When Na₈BeAl₄Si₇O₂₄Cl₂ (P4̄, tetragonal) is calculated with DFT-r2SCAN, the modulus of elasticity in shear is 32 GPa and the elastic modulus is 81 GPa.

We ran r²SCAN+rVV10 on As₂SeS₂ (R3̄m, rhombohedral) and found that its modulus of elasticity in shear is 25.7 GPa, its elastic modulus is 63.8 GPa, its Poisson ratio (ν) is 0.24, its ρ is 4.57 g/cm3, its bulk modulus (K) is 34.0 GPa and its universal anisotropy index A^U is 2.0.

When AcS (Fm3̄m, cubic) is calculated with DFT-r2SCAN, the modulus of elasticity in shear is 37 GPa and the elastic modulus is 97 GPa.

When ordered LaPdSb₀.₅As₀.₅ (P6̄m2, hexagonal) is calculated with DFT-r2SCAN, the modulus of elasticity in shear is 34.9 GPa, the elastic modulus is 92.7 GPa, the Poisson ratio (ν) is 0.33, the ρ is 7.91 g/cm3, the bulk modulus (K) is 86.3 GPa and the universal anisotropy index A^U is 0.20.